DFT results

## V8CrMn (C2/m)
r2SCAN meta-GGA results
unit cell volume: 253.6 Å³
number of formula units Z: 2

## La2TaON3 (I4mm, No. 107)
GGA-PBEsol results
unit cell volume (Z = 2): 204.8 Å³